Compound & Space group & Functional & Remark & Result \\
\hline
ScSnCl₅ & Immm, #71 & r2SCAN & - & unit cell volume 426.7 Å³; number of atoms in the cell 14 \\
LiInSb & F-43m, #216 & r2SCAN & - & unit cell volume 279.4 Å³; number of formula units Z 4 \\
HfTiMnCo & P4mm, #99 & HSE03 & - & unit cell volume (4 atoms) 56.72 Å³ \\
YZnGa & Imm2, #44 & PET-MAD-S 1.6 (machine-learned potential) & doubtful & unit cell volume (12 atoms) 242.9 Å³ \\
KNaLa2O4 & I-4m2 & r2SCAN & - & unit cell volume 276.3 Å³; number of atoms in the cell 16 \\
Pd₂P & Fm-3m, #225 & PET-OMAD-S (machine-learned potential) & - & unit cell volume 179.9 Å³; number of atoms in the cell 12 \\
tetragonal PbTiO3 & P4mm & PET-MAD-S 1.6 (machine-learned potential) & doubtful: it relaxed to a cell whose proportions differ from the given one's by over 8% & unit cell volume (5 atoms) 65.36 Å³; volume per atom 13.07 Å³ \\
MnPtNi & P3m1 & PBEsol & not the ground state & unit cell volume 39.20 Å³; number of atoms in the cell 3 \\
Si2GeC & P3m1 & GFN1-xTB (tight binding) & - & unit cell volume (4 atoms) 66.46 Å³ \\
SrLaPTe & R3m & SevenNet-l3i5 (machine-learned potential) & - & unit cell volume (hexagonal axes) 389.0 Å³; number of atoms in the cell 12 \\
ZrO2 & P3121 & PBEsol & - & unit cell volume (9 atoms) 226.2 Å³ \\
Mg₃NiPd₁₂B₂ & R3m, #160 & PBEsol & - & unit cell volume (hexagonal axes) 757.6 Å³; number of atoms in the cell 54; volume per atom 14.03 Å³ \\
Ba3Mg2As4 & C2/m & HSE06 & - & unit cell volume (18 atoms) 532.1 Å³; volume per atom 29.56 Å³ \\
Th₂S₃ & Pnma, #62 & SCAN & - & unit cell volume 466.2 Å³; number of formula units Z 4; volume per atom 23.31 Å³ \\
La₂RhCu & P2₁/m, #11 & r2SCAN & - & unit cell volume 194.8 Å³; number of atoms in the cell 8 \\
Y₂Au₄Zn₅ & Fmmm, #69 & r2SCAN & - & unit cell volume 828.1 Å³; number of atoms in the cell 44 \\
NiAs₂ & C2/c, #15 & r2SCAN & - & unit cell volume 212.2 Å³; number of formula units Z 4; volume per atom 17.68 Å³ \\
WSnS₄ & Cm, #8 & r2SCAN+D3(BJ) & - & unit cell volume 249.6 Å³; number of formula units Z 2 \\
SrRhGe & Pnma, #62 & r2SCAN & - & unit cell volume 296.8 Å³; number of atoms in the cell 12 \\
InAl₂As₃ & Pmn2₁, #31 & PET-OMAD-S (machine-learned potential) & - & unit cell volume 294.4 Å³; number of atoms in the cell 12 \\
alpha-PbO2-type SnO₂ & - & PET-OMat-S (machine-learned potential) & - & unit cell volume 148.5 Å³; number of atoms in the cell 12 \\
Sr₂Rh₃P₃ & Immm, #71 & r2SCAN & - & unit cell volume 579.2 Å³; number of atoms in the cell 32 \\
Ba₅In & P4/mmm, #123 & HSE12 & - & unit cell volume 352.3 Å³; number of formula units Z 1 \\
CoIr2Ni5Si8 & Pm & PBEsol & - & unit cell volume 198.7 Å³; number of formula units Z 1; volume per atom 12.42 Å³ \\
LaRuSi₂ & P2₁/m, #11 & r2SCAN & - & unit cell volume (8 atoms) 153.0 Å³ \\
kesterite-type Cu₂ZnGeS₄ & - & r2SCAN & - & unit cell volume (Z = 2) 296.5 Å³ \\
HfNb₃O₈ & Pmm2, #25 & PBE & - & unit cell volume 130.2 Å³; number of formula units Z 1; volume per atom 10.85 Å³ \\
Ir₅Co & P4/mmm, #123 & r2SCAN & - & unit cell volume (Z = 1) 82.13 Å³; volume per atom 13.69 Å³ \\
Zr3O & P6322 & PBEsol & - & unit cell volume 139.3 Å³; number of formula units Z 2 \\
BaYBS₄ & C2/m, #12 & PBEsol & - & unit cell volume 622.4 Å³; number of atoms in the cell 28 \\
tsumoite (BiTe) & - & r2SCAN+D4 & - & unit cell volume (12 atoms) 423.4 Å³; volume per atom 35.28 Å³ \\
2H-GaP & - & LDA & - & unit cell volume (4 atoms) 78.82 Å³ \\